Calculated properties

compound & symmetry & theory & result \\
\hline
CuGa3As2Se2 & P-4m2 & r²SCAN & calculated least direct gap 0.30 eV \\
Ag$_{6}$GaAl$_{5}$ & C2/m, #12 & r²SCAN & interband ε2 (0.5 eV) 99; interband ε2 (0.75 eV) 55; interband ε2 (1 eV) 35; interband ε2 (1.25 eV) 24; interband ε2 (1.5 eV) 18; interband ε2 (2 eV) 18 \\